DFT-r2SCAN run on KPtIn₆ (P4/mmm), (112) facet finished: specific surface energy = 0.63 J/m2
DFT-r2SCAN run on Ni2PdCu3 (R-3m) finished: average QTAIM charge of Ni = 0.03 e, average QTAIM charge of Pd = -0.39 e, average QTAIM charge of Cu = 0.11 e
r2SCAN-L run on CaZrN₂ (Imma) (remark: doubtful: it includes the strain energy of another functional's geometry) finished: formation enthalpy = -1.60 eV atom⁻¹
r2SCAN+rVV10 run on K₃Sr₂Cl₇ (I4/mmm) finished: NN Sr–Cl separation = 2.77 Å, NN K–Cl separation = 2.97 Å
r2SCAN+rVV10 run on Yb₃IrC₄ (C2/m), (40-1) facet finished: work function Φ = 3.01 eV
r2SCAN + SOC run on YZnPO (R-3m) finished: ratio of electrical conductivity to relaxation time at 900 K without doping = 0.0011 ×10¹⁸ per Ω m s
DFT-r2SCAN run on Ra₂CaRuO₆ (Fm-3m) finished: Ru-site μ_spin magnitude (incl. SOC) = 1.05 Bohr magnetons
DFT-r2SCAN run on Si₂H₄O₂SSe (Pc) finished: computed band gap Eg = 3.45 eV